DFT results

Ti<sub>2</sub>VAuN (titanium vanadium gold nitride) (P4/mmm) by r²SCAN → V quadrupolar coupling constant C<sub>Q</sub> (absolute value) 9.00 MHz, max. NQR freq. (V) 1.93 MHz, V<sub>zz</sub>(N) -0.06 ×10²¹ V/m², (V<sub>xx</sub> − V<sub>yy</sub>)/V<sub>zz</sub> at the N site 0.00, N quadrupolar coupling constant C<sub>Q</sub> (absolute value) 0.029 MHz, max. NQR freq. (N) 0.022 MHz
Mg-Ru-Rh-Ga compound Mg<sub>3</sub>RuRh<sub>2</sub>Ga<sub>3</sub> (P-62m) by r²SCAN → Ga quadrupolar coupling constant C<sub>Q</sub> (absolute value) 31.9 MHz, max. NQR freq. (Ga) 17.3 MHz
SrAl<sub>2</sub>SiS<sub>6</sub> (C2/c) by r2SCAN+rVV10 → Al quadrupolar coupling constant C<sub>Q</sub> (absolute value) 6.08 MHz, max. NQR freq. (Al) 1.81 MHz, V<sub>zz</sub>(Si) -1.91 ×10²¹ V/m², (V<sub>xx</sub> − V<sub>yy</sub>)/V<sub>zz</sub> at the Si site 0.77
MgCrO(PO<sub>4</sub>) (C2/c) by r2SCAN+U → Cr quadrupolar coupling constant C<sub>Q</sub> (absolute value) 54.2 MHz, max. NQR freq. (Cr) 27.4 MHz, V<sub>zz</sub>(P) 1.12 ×10²¹ V/m², (V<sub>xx</sub> − V<sub>yy</sub>)/V<sub>zz</sub> at the P site 0.25
CuGaTeS (Cc) by r²SCAN → Ga quadrupolar coupling constant C<sub>Q</sub> (absolute value) 2.63 MHz, max. NQR freq. (Ga) 1.34 MHz, V<sub>zz</sub>(Te) -29.7 ×10²¹ V/m², (V<sub>xx</sub> − V<sub>yy</sub>)/V<sub>zz</sub> at the Te site 0.59, V<sub>zz</sub>(S) 6.93 ×10²¹ V/m², (V<sub>xx</sub> − V<sub>yy</sub>)/V<sub>zz</sub> at the S site 0.94
MnZr<sub>6</sub>I<sub>12</sub> (manganese zirconium iodide) (R-3) by r2SCAN+rVV10 → Zr quadrupolar coupling constant C<sub>Q</sub> (absolute value) 11.4 MHz, max. NQR freq. (Zr) 3.31 MHz
lithium oxide (Li<sub>2</sub>O) (P4<sub>2</sub>/mnm) by r²SCAN → O quadrupolar coupling constant C<sub>Q</sub> (absolute value) 1.55 MHz, max. NQR freq. (O) 0.457 MHz
Li<sub>3</sub>BiMnO<sub>6</sub> (lithium bismuth manganese oxide) (C2) by r2SCAN+U → Mn quadrupolar coupling constant C<sub>Q</sub> (absolute value) 11.6 MHz, max. NQR freq. (Mn) 3.46 MHz
ordered ScIn<sub>0.5</sub>Ga<sub>0.5</sub> (P4/mmm) by r²SCAN → In quadrupolar coupling constant C<sub>Q</sub> (absolute value) 217 MHz, max. NQR freq. (In) 36.2 MHz, V<sub>zz</sub>(Ga) -9.30 ×10²¹ V/m², (V<sub>xx</sub> − V<sub>yy</sub>)/V<sub>zz</sub> at the Ga site 0.00, Ga quadrupolar coupling constant C<sub>Q</sub> (absolute value) 38.4 MHz, max. NQR freq. (Ga) 19.2 MHz
Ti-Nb-V compound TiNb<sub>6</sub>V (Cmmm) by r²SCAN → V quadrupolar coupling constant C<sub>Q</sub> (absolute value) 1.34 MHz, max. NQR freq. (V) 0.288 MHz
CsCoTiSe<sub>3</sub> (cesium cobalt titanium selenide) (P2<sub>1</sub>/m) by r2SCAN+rVV10 → Co quadrupolar coupling constant C<sub>Q</sub> (absolute value) 27.4 MHz, max. NQR freq. (Co) 5.76 MHz, V<sub>zz</sub>(Ti) -2.22 ×10²¹ V/m², (V<sub>xx</sub> − V<sub>yy</sub>)/V<sub>zz</sub> at the Ti site 0.05, Ti quadrupolar coupling constant C<sub>Q</sub> (absolute value) 13.3 MHz, max. NQR freq. (Ti) 2.84 MHz
Ti-Cu-Al compound Ti<sub>6</sub>CuAl (P-6m2) by r²SCAN → Al quadrupolar coupling constant C<sub>Q</sub> (absolute value) 1.01 MHz, max. NQR freq. (Al) 0.283 MHz
V2H (C2/m) by r²SCAN → H quadrupolar coupling constant C<sub>Q</sub> (absolute value) 0.085 MHz, max. NQR freq. (H) 0.064 MHz
SrCaFeO<sub>4</sub> (strontium calcium iron oxide) (I4mm) by r2SCAN+U → Ca quadrupolar coupling constant C<sub>Q</sub> (absolute value) 1.70 MHz, max. NQR freq. (Ca) 0.365 MHz, V<sub>zz</sub>(Fe) -0.91 ×10²¹ V/m², (V<sub>xx</sub> − V<sub>yy</sub>)/V<sub>zz</sub> at the Fe site 0.00
CaZn2In2 (I4/mmm) by r²SCAN → Zn quadrupolar coupling constant C<sub>Q</sub> (absolute value) 10.5 MHz, max. NQR freq. (Zn) 3.16 MHz, V<sub>zz</sub>(In) -6.37 ×10²¹ V/m², (V<sub>xx</sub> − V<sub>yy</sub>)/V<sub>zz</sub> at the In site 0.00, In quadrupolar coupling constant C<sub>Q</sub> (absolute value) 119 MHz, max. NQR freq. (In) 19.8 MHz
VMoIr6 (P-6m2) by r²SCAN → Mo quadrupolar coupling constant C<sub>Q</sub> (absolute value) 1.46 MHz, max. NQR freq. (Mo) 0.437 MHz
LaZrIr2Zn (I-4m2) by r²SCAN → Zr quadrupolar coupling constant C<sub>Q</sub> (absolute value) 12.8 MHz, max. NQR freq. (Zr) 3.84 MHz, V<sub>zz</sub>(Zn) 0.13 ×10²¹ V/m², (V<sub>xx</sub> − V<sub>yy</sub>)/V<sub>zz</sub> at the Zn site 0.00, Zn quadrupolar coupling constant C<sub>Q</sub> (absolute value) 0.398 MHz, max. NQR freq. (Zn) 0.119 MHz
Li<sub>2</sub>Zr<sub>2</sub>Ni<sub>2</sub>GaAl (P-4m2) by r²SCAN → Ni quadrupolar coupling constant C<sub>Q</sub> (absolute value) 2.06 MHz, max. NQR freq. (Ni) 1.18 MHz, V<sub>zz</sub>(Ga) 0.30 ×10²¹ V/m², (V<sub>xx</sub> − V<sub>yy</sub>)/V<sub>zz</sub> at the Ga site 0.00, Ga quadrupolar coupling constant C<sub>Q</sub> (absolute value) 1.24 MHz, max. NQR freq. (Ga) 0.619 MHz
TiV3W2 (P-3m1) by r²SCAN → V quadrupolar coupling constant C<sub>Q</sub> (absolute value) 1.49 MHz, max. NQR freq. (V) 0.319 MHz
Ba<sub>3</sub>La<sub>3</sub>MgSe<sub>8</sub> (barium lanthanum magnesium selenide) (R-3m) by r2SCAN+rVV10 → La quadrupolar coupling constant C<sub>Q</sub> (absolute value) 24.9 MHz, max. NQR freq. (La) 5.18 MHz, V<sub>zz</sub>(Mg) 0.05 ×10²¹ V/m², (V<sub>xx</sub> − V<sub>yy</sub>)/V<sub>zz</sub> at the Mg site 0.00, Mg quadrupolar coupling constant C<sub>Q</sub> (absolute value) 0.255 MHz, max. NQR freq. (Mg) 0.077 MHz
LaGaSi (I41md) by r²SCAN → Ga quadrupolar coupling constant C<sub>Q</sub> (absolute value) 13.7 MHz, max. NQR freq. (Ga) 7.35 MHz, V<sub>zz</sub>(Si) -2.97 ×10²¹ V/m², (V<sub>xx</sub> − V<sub>yy</sub>)/V<sub>zz</sub> at the Si site 0.55
BaCo(SeO<sub>3</sub>)<sub>2</sub> (C2/c) by r2SCAN+U → Co quadrupolar coupling constant C<sub>Q</sub> (absolute value) 58.1 MHz, max. NQR freq. (Co) 11.3 MHz, V<sub>zz</sub>(Se) -32.7 ×10²¹ V/m², (V<sub>xx</sub> − V<sub>yy</sub>)/V<sub>zz</sub> at the Se site 0.11
LaIr<sub>12</sub>B<sub>6</sub> (lanthanum iridium boride) (R-3m) by r²SCAN → B quadrupolar coupling constant C<sub>Q</sub> (absolute value) 0.519 MHz, max. NQR freq. (B) 0.290 MHz
BaRhIrSb<sub>2</sub> (barium rhodium iridium antimonide) (I-4m2) by r2SCAN+rVV10 → Sb quadrupolar coupling constant C<sub>Q</sub> (absolute value) 72.6 MHz, max. NQR freq. (Sb) 21.8 MHz
SrPu(BO<sub>3</sub>)<sub>2</sub> (R-3) by r2SCAN+U → B quadrupolar coupling constant C<sub>Q</sub> (absolute value) 2.59 MHz, max. NQR freq. (B) 1.30 MHz, V<sub>zz</sub>(O) 5.06 ×10²¹ V/m², (V<sub>xx</sub> − V<sub>yy</sub>)/V<sub>zz</sub> at the O site 0.95, O quadrupolar coupling constant C<sub>Q</sub> (absolute value) 3.13 MHz, max. NQR freq. (O) 0.835 MHz
Ba-Pd-Ga compound BaPdGa (C2/m) by r²SCAN → Pd quadrupolar coupling constant C<sub>Q</sub> (absolute value) 163 MHz, max. NQR freq. (Pd) 48.5 MHz, V<sub>zz</sub>(Ga) 8.40 ×10²¹ V/m², (V<sub>xx</sub> − V<sub>yy</sub>)/V<sub>zz</sub> at the Ga site 0.73, Ga quadrupolar coupling constant C<sub>Q</sub> (absolute value) 34.8 MHz, max. NQR freq. (Ga) 18.8 MHz
Ni-Ir-Cu-Zn compound Ni<sub>2</sub>IrCu<sub>2</sub>Zn<sub>2</sub> (C2/m) by r²SCAN → Cu quadrupolar coupling constant C<sub>Q</sub> (absolute value) 12.7 MHz, max. NQR freq. (Cu) 6.43 MHz, V<sub>zz</sub>(Zn) 3.26 ×10²¹ V/m², (V<sub>xx</sub> − V<sub>yy</sub>)/V<sub>zz</sub> at the Zn site 0.57, Zn quadrupolar coupling constant C<sub>Q</sub> (absolute value) 9.62 MHz, max. NQR freq. (Zn) 2.73 MHz
CaNTe (P2<sub>1</sub>/c) by r2SCAN+rVV10 → N quadrupolar coupling constant C<sub>Q</sub> (absolute value) 4.98 MHz, max. NQR freq. (N) 3.76 MHz, V<sub>zz</sub>(Te) -1.02 ×10²¹ V/m², (V<sub>xx</sub> − V<sub>yy</sub>)/V<sub>zz</sub> at the Te site 0.72
BaRu2C2 (Fddd) by r²SCAN → Ru quadrupolar coupling constant C<sub>Q</sub> (absolute value) 71.3 MHz, max. NQR freq. (Ru) 19.9 MHz, V<sub>zz</sub>(C) 1.44 ×10²¹ V/m², (V<sub>xx</sub> − V<sub>yy</sub>)/V<sub>zz</sub> at the C site 0.79
rubidium chlorate (RbClO<sub>3</sub>) (R3m) by r²SCAN → Cl quadrupolar coupling constant C<sub>Q</sub> (absolute value) 57.0 MHz, max. NQR freq. (Cl) 28.5 MHz, V<sub>zz</sub>(O) 18.7 ×10²¹ V/m², (V<sub>xx</sub> − V<sub>yy</sub>)/V<sub>zz</sub> at the O site 0.08, O quadrupolar coupling constant C<sub>Q</sub> (absolute value) 11.6 MHz, max. NQR freq. (O) 3.47 MHz
Sr-Ag-In-Ga compound Sr<sub>2</sub>Ag<sub>3</sub>In<sub>4</sub>Ga (P-4m2) by r²SCAN → Ga quadrupolar coupling constant C<sub>Q</sub> (absolute value) 13.5 MHz, max. NQR freq. (Ga) 6.73 MHz
gallium antimonate (GaSbO<sub>4</sub>) (I4<sub>1</sub>md) by r²SCAN → Sb quadrupolar coupling constant C<sub>Q</sub> (absolute value) 88.3 MHz, max. NQR freq. (Sb) 24.1 MHz